First-principles data

formula	space group	theory	lowest optical phonon frequency at Γ [cm-1]
CaGd2O4	Pnma	DFT (r2SCAN)	57
NiTa$_{2}$O$_{6}$	P321, trigonal	r2SCAN+U	37